Simulation summary

MoO (space group I4132), compare: mixture | BEEF-vdW against the same mixture relaxed again | E(compound) − E(competing-phase mixture) in BEEF-vdW: 71 meV per atom